{"formula": "Bi2ZnTiO6", "sg": "P4mm", "xc": "DFT (r2SCAN)", "gap slope with pressure [meV/GPa]": 10.1, "computed gap slope with log volume [eV]": -0.92, "computed least direct gap slope with log volume [eV]": -0.50, "hydrostatic bulk modulus [GPa]": 91.6}
{"formula": "CdSn3O4", "sg": "Amm2, orthorhombic", "xc": "r2SCAN+rVV10", "volume [Å³/atom]": 17}
{"formula": "Cu4RhMg5", "sg": "P4/mmm, tetragonal", "xc": "DFT (r2SCAN)", "width of hyperbolic range [eV]": 0.00, "mean interband ε2 from 800 to 2500 nm": 43}
{"formula": "InSiTe", "sg": "R-3m", "xc": "r2SCAN+rVV10 shifted to the HSE06 gap", "computed onset above band gap [eV]": 1.13, "onset of direct absorption at 10 per μm [eV]": 2.52, "direct absorption at 589 nm [per μm]": 1.9, "efficiency of an ideal solar cell 0.5 μm thick by direct absorption [%]": 11.4}
{"formula": "NiBrCl", "sg": "Pmn2_1, orthorhombic", "xc": "hybrid DFT (HSE06)", "computed least direct gap [eV]": 3.60}
{"formula": "Rb2HgPaCl6", "sg": "R3", "xc": "r2SCAN+rVV10", "mean electron effective mass [m_e]": 31.00}
{"formula": "Sb2Te3", "sg": "P-3m1", "case": "electrons", "xc": "r2SCAN with spin–orbit coupling", "remark": "The undoped crystal's own electrons and holes change the coefficient by 10 μV/K or more up to 10¹⁸ per cm³ at 300 K, up to 10¹⁹ at 600 K and up to 10²⁰ at 900 K, and the second set's often at heavier doping and lower temperature too. Those values hang on the gap, and on giving electrons and holes the same relaxation time. r2SCAN usually makes a gap too narrow. HSE06 gives these bands a gap of 0.16 eV", "highest power factor over relaxation time (with a coefficient of at least 100 microvolt per K, 300 K) [×10¹⁰ W/(m K² s)]": 5.4}
{"formula": "Au2Pd3Mg3", "sg": "Pmmm, orthorhombic", "xc": "DFT (r2SCAN)", "elastic constant (C11) [GPa]": 156, "elastic constant (C12) [GPa]": 96.4, "elastic constant (C13) [GPa]": 95.2, "elastic constant (C22) [GPa]": 169, "elastic constant (C23) [GPa]": 98.2, "elastic constant (C33) [GPa]": 165}